Q: What does r²SCAN give for Zn₄GaAl (Pmmm)?
A: The wavelength of the reflectance dip is 570 nm and the dip reflectance is 76 %.

Q: What does r²SCAN give for TiCuZn₂ (F4̄3m)?
A: The wavelength of the reflectance dip is 420 nm and the dip reflectance is 35 %.

Task: estimate the r²SCAN result for HfGa₂ (I4₁/amd).
Answer: wavelength of the reflectance dip 620 nm and dip reflectance 53 %

Q: What does r²SCAN give for Sc3Rh2Ag (P4/mmm)?
A: The wavelength of the reflectance dip is 440 nm and the dip reflectance is 30 %.